## Hf₂TiGe₂ [P4/mbm, No. 127], neutral hafnium vacancy defect (v_Hf), supercell size: 30 atoms
r²SCAN+SOC results
DOS near E_F (about ±0.4 eV): 0.727 states/eV per atom

## MgTi₅N₆ [C2/m, No. 12]
r²SCAN+D3(BJ)-ATM+SOC results
DOS near E_F (about ±0.4 eV): 0.309 states/eV per atom

## NbVO₄ [Pmc2₁, No. 26]
DFT (LDA) results
DOS near E_F (about ±0.4 eV): 0.610 states/eV per atom
spin polarization near the Fermi level: 65.38 %
largest local magnetic moment (spin contribution): 1.540 μB

## Zr₄RhCu₃ [R3̄m, No. 166], gold replacing rhodium (Au_Rh), 1/4 substitution
HSEsol results
DOS near E_F (about ±0.4 eV): 0.682 states/eV per atom

## Ta₂WMoSe₈ [P3m1, No. 156]
r²SCAN+D3(BJ) results
DOS near E_F (about ±0.4 eV): 0.355 states/eV per atom

## TiNbSe [P4/nmm, No. 129], bromine replacing selenium (Br_Se), 1/8 substitution
GFN1-xTB (tight binding) results
DOS near E_F (about ±0.4 eV): 2.571 states/eV per atom

## RhAgF₆ [R3̄, No. 148], copper replacing silver (Cu_Ag), 1/4 substitution
DFT-PBEsol results
DOS near E_F (about ±0.4 eV): 0.667 states/eV per atom
spin polarization near the Fermi level: -47.90 %
net spin magnetic moment per cell: 7.948 μB
largest local magnetic moment (spin contribution): 0.791 μB

## V3Cr4 [R-3], -0.5% uniaxial strain along [0001]
SG4 results
DOS near E_F (about ±0.4 eV): 0.894 states/eV per atom

## SrCu₂AsSb [P4/nmm, No. 129], tin replacing antimony (Sn_Sb), 1/8 substitution
DFT-HSE06 results
DOS near E_F (about ±0.4 eV): 0.290 states/eV per atom

## Al8N5P3 [P3m1]
DFT-PBEsol results
DOS near E_F (about ±0.4 eV): 0.082 states/eV per atom
G_VRH: 55.46 GPa
Young's modulus E in the Hill approximation: 145.3 GPa
elastic tensor component C11: 210.5 GPa
elastic tensor component C12: 70.68 GPa
elastic tensor component C13: 89.14 GPa

## Ta₅Pt [P2/m, No. 10]
DFT (LDA) results
DOS near E_F (about ±0.4 eV): 0.848 states/eV per atom

## Fe₃N₂ [I4/mmm, No. 139], opposite spins on successive (110) layers
DFT-PBEsol results
DOS near E_F (about ±0.4 eV): 1.060 states/eV per atom
largest local magnetic moment (spin contribution): 2.007 μB
relative energy vs. the run started from ferromagnetic order: 54.68 meV per Fe atom